crystal  space group  method  result
Ti₂Ge₅C₇  R3m  GFN1-xTB (tight binding)  unit cell volume (hexagonal axes, Z = 3) 510.9 Å³
Zr₃Au₆Fe₂Co  C2/m  HSE  unit cell volume (24 atoms) 390.3 Å³; volume per atom 16.26 Å³